Simulation summary

r2SCAN with HSE06 band edges run on lanthanum calcium oxyborate (Cm, monoclinic), Y replacing Ca (YCa), site 4b at 0 0.11 0, in the growth that favours it most finished: formation energy in the +1 charge state with the Fermi level at the valence band maximum = -3.65 eV, formation energy in the -1 charge state with the Fermi level at the valence band maximum = 6.84 eV
r2SCAN+rVV10 with HSE06 band edges run on α-magnesium bismuthide (P-3m1, trigonal), Cu replacing Mg (CuMg), site 2d at 1/3 2/3 0.37, in the growth that favours it most finished: formation energy in the 0 charge state with the Fermi level at the valence band maximum = 0.79 eV, formation energy in the -1 charge state with the Fermi level at the valence band maximum = 0.79 eV
r2SCAN with HSE06 band edges run on Pr4Ga2O9 (P21/c), Pr on Ga's site, site 4e at 0.15 0.19 0.62, in the growth that favours it most (remark: further charges may be stable) finished: formation energy in the -1 charge state with the Fermi level at the valence band maximum = 6.91 eV, formation energy in the -2 charge state with the Fermi level at the valence band maximum = 11.16 eV
r2SCAN with HSE06 band edges run on zinc blende gallium arsenide, O interstitial (O_i), in the growth that favours it most (remark: further charges may be stable) finished: formation energy in the 0 charge state with the Fermi level at the valence band maximum = 2.06 eV, formation energy in the -2 charge state with the Fermi level at the valence band maximum = 4.26 eV
r2SCAN with HSE06 band edges run on WAlO4 (C2/m, monoclinic), W monovacancy (VW), in the growth that favours it most (remark: further charges may be stable) finished: formation energy in the +2 charge state with the Fermi level at the valence band maximum = 2.55 eV, formation energy in the +1 charge state with the Fermi level at the valence band maximum = 4.03 eV, formation energy in the 0 charge state with the Fermi level at the valence band maximum = 5.58 eV, formation energy in the -1 charge state with the Fermi level at the valence band maximum = 7.02 eV, formation energy in the -2 charge state with the Fermi level at the valence band maximum = 8.35 eV
r2SCAN with HSE06 band edges run on calcium pyroantimonate (Imma, orthorhombic), La replacing Ca (LaCa), site 4c at 0.25 0.25 0.25, in the growth that favours it most finished: formation energy in the +1 charge state with the Fermi level at the valence band maximum = -3.16 eV, formation energy in the 0 charge state with the Fermi level at the valence band maximum = 0.61 eV, formation energy in the -1 charge state with the Fermi level at the valence band maximum = 4.98 eV
r2SCAN with HSE06 band edges run on AlZnON (Pmc2_1, orthorhombic), C replacing O (CO), in equilibrium with the phases into which the crystal would decompose finished: formation energy in the -1 charge state with the Fermi level at the valence band maximum = 6.98 eV, formation energy in the -2 charge state with the Fermi level at the valence band maximum = 10.01 eV
r2SCAN with HSE06 band edges run on antimony trioxide (Pccn, orthorhombic), Sb monovacancy (VSb), in the growth that favours it most finished: formation energy in the +2 charge state with the Fermi level at the valence band maximum = 3.32 eV, formation energy in the -2 charge state with the Fermi level at the valence band maximum = 5.62 eV, formation energy in the -3 charge state with the Fermi level at the valence band maximum = 6.21 eV
r2SCAN+rVV10 with HSE06 band edges run on Al4(P2S6)3 (C2), interstitial H, in the growth that favours it most finished: formation energy in the +1 charge state with the Fermi level at the valence band maximum = -0.30 eV, formation energy in the 0 charge state with the Fermi level at the valence band maximum = 1.81 eV, formation energy in the -1 charge state with the Fermi level at the valence band maximum = 3.44 eV
r2SCAN+rVV10 with HSE06 band edges run on vanadium pentoxide (C2/m, monoclinic), S replacing O (S_O), site 4i at 0.15 0 0.48, in equilibrium with the phases into which the crystal would decompose (remark: further charges may be stable) finished: formation energy in the +4 charge state with the Fermi level at the valence band maximum = -4.88 eV, formation energy in the +3 charge state with the Fermi level at the valence band maximum = -2.27 eV, formation energy in the +1 charge state with the Fermi level at the valence band maximum = 2.71 eV, formation energy in the 0 charge state with the Fermi level at the valence band maximum = 4.43 eV
r2SCAN with HSE06 band edges run on BaSb2B2O7 (R32, rhombohedral), O monovacancy (VO), site 3b at 0 0 0.5, in the growth that favours it most (remark: further charges may be stable) finished: formation energy in the +2 charge state with the Fermi level at the valence band maximum = -3.36 eV, formation energy in the +1 charge state with the Fermi level at the valence band maximum = -0.40 eV, formation energy in the 0 charge state with the Fermi level at the valence band maximum = 2.71 eV
r2SCAN with HSE06 band edges run on BeAg2SiSe4 (I-4, tetragonal), Al replacing Si (AlSi), in the growth that favours it most finished: formation energy in the 0 charge state with the Fermi level at the valence band maximum = 0.90 eV, formation energy in the -1 charge state with the Fermi level at the valence band maximum = 1.09 eV
r2SCAN+rVV10 with HSE06 band edges run on TlGeS2 (Pnma), O on S's site, site 8d at 0.16 0.5 0.65, in the growth that favours it most (remark: further charges may be stable) finished: formation energy in the 0 charge state with the Fermi level at the valence band maximum = 0.44 eV
r2SCAN+rVV10 with HSE06 band edges run on Ga2SbAs (I-42d), As on Sb's site, in the growth that favours it most finished: formation energy in the 0 charge state with the Fermi level at the valence band maximum = 0.03 eV
r2SCAN with HSE06 band edges run on half-Heusler TaCoSn (F-43m), As on Sn's site, in the growth that favours it most (remark: further charges may be stable) finished: formation energy in the +1 charge state with the Fermi level at the valence band maximum = -1.07 eV, formation energy in the 0 charge state with the Fermi level at the valence band maximum = 0.43 eV
r2SCAN with HSE06 band edges run on ZnMg4O5 (C2/m, monoclinic), Al replacing Zn (AlZn), in the growth that favours it most finished: formation energy in the +1 charge state with the Fermi level at the valence band maximum = -2.73 eV, formation energy in the 0 charge state with the Fermi level at the valence band maximum = 2.64 eV
r2SCAN with HSE06 band edges run on chalcopyrite cadmium silicon phosphide, native Si interstitial (Si_i), in the growth that favours it most (remark: further charges may be stable) finished: formation energy in the +4 charge state with the Fermi level at the valence band maximum = 1.51 eV, formation energy in the +3 charge state with the Fermi level at the valence band maximum = 1.57 eV, formation energy in the +2 charge state with the Fermi level at the valence band maximum = 1.89 eV, formation energy in the +1 charge state with the Fermi level at the valence band maximum = 3.24 eV, formation energy in the 0 charge state with the Fermi level at the valence band maximum = 3.99 eV
r2SCAN with HSE06 band edges run on Y2ScInS6 (R3), Zr on Y's site, site 3a at 0 0 0, in the growth that favours it most (remark: further charges may be stable) finished: formation energy in the +1 charge state with the Fermi level at the valence band maximum = -1.57 eV
r2SCAN with HSE06 band edges run on In8Ba8O19 (Cm, monoclinic), H interstitial (H_i), in the growth that favours it most finished: formation energy in the +1 charge state with the Fermi level at the valence band maximum = -1.02 eV, formation energy in the -1 charge state with the Fermi level at the valence band maximum = 2.63 eV
r2SCAN with HSE06 band edges run on delafossite copper indium oxide (R-3m, rhombohedral), native Cu interstitial (Cu_i), in the growth that favours it most finished: formation energy in the +1 charge state with the Fermi level at the valence band maximum = 0.67 eV, formation energy in the 0 charge state with the Fermi level at the valence band maximum = 2.25 eV
r2SCAN+rVV10 with HSE06 band edges run on wurtzite InSb (P63mc), Te on Sb's site, in the growth that favours it most finished: formation energy in the +1 charge state with the Fermi level at the valence band maximum = -0.07 eV, formation energy in the 0 charge state with the Fermi level at the valence band maximum = 0.30 eV
r2SCAN with HSE06 band edges run on CaAl2O4 (P21/m), N on O's site, site 2e at 0.14 0.25 0.07, in the growth that favours it most (remark: further charges may be stable) finished: formation energy in the +2 charge state with the Fermi level at the valence band maximum = 1.22 eV, formation energy in the +1 charge state with the Fermi level at the valence band maximum = 1.55 eV, formation energy in the 0 charge state with the Fermi level at the valence band maximum = 2.59 eV, formation energy in the -1 charge state with the Fermi level at the valence band maximum = 4.99 eV
r2SCAN with HSE06 band edges run on beta-B2O3 (Cmc21), interstitial Cu, in the growth that favours it most (remark: further charges may be stable) finished: formation energy in the +2 charge state with the Fermi level at the valence band maximum = -2.94 eV, formation energy in the +1 charge state with the Fermi level at the valence band maximum = -0.73 eV, formation energy in the -1 charge state with the Fermi level at the valence band maximum = 12.85 eV
r2SCAN+rVV10 with HSE06 band edges run on RhSF (P3m1), Cl on F's site, in the growth that favours it most finished: formation energy in the 0 charge state with the Fermi level at the valence band maximum = 0.39 eV